First-principles data

r2SCAN with HSE06's shift predicts that amorphous Sn24.9Ga10.2O65 (remark: a learned potential made the glass) has an optical constant n at 633 nm of 2.031.

r2SCAN with HSE06's shift gives amorphous IGTO (In:Ga:Sn = 60:35:5) (remark: a learned potential made the glass) an optical constant n at 633 nm of 2.074.

r2SCAN with HSE06's shift gives amorphous IWO (In:W = 94:6) (remark: a learned potential made the glass) an optical constant n at 633 nm of 2.137.

r2SCAN with HSE06's shift gives amorphous ITZO (Sn:Zn:In = 67:17:16) (remark: a learned potential made the glass) an optical constant n at 633 nm of 2.094.